DFT-r2SCAN run on tetragonal RuPtO4 (No. 109) finished: bulk modulus B = 265 GPa
r2SCAN+rVV10 shifted to the HSE06 gap run on tetragonal SnHgK2Te4 (No. 121) finished: calculated blueshift of the absorption onset from the bandgap = 0.51 eV, photon energy at which the direct absorption coefficient reaches 10 μm⁻¹ = 2.05 eV, direct-transition absorption coefficient α(589 nm) = 11 per μm, η_max of an ideal 0.5 μm thick solar cell (direct transitions only) = 20.2 %
PBEsol + SOC run on trigonal InBi4Se7 (No. 164) finished: ρa(300 K) = 650 μΩ·cm, resistivity parallel to c at 300 K = 1700 μΩ·cm
r2SCAN + SOC run on triclinic Ir2Rh5Ni2 (No. 2) finished: magnetic anisotropy energy density = 1.85 MJ/m³, E_MAE = 0.69 meV per magnetic atom, μ₀H_K = 18 T, magnetic hardness parameter κ = 6.05, theoretical maximum energy product = 13 kJ/m³, net spin magnetization = 0.25 T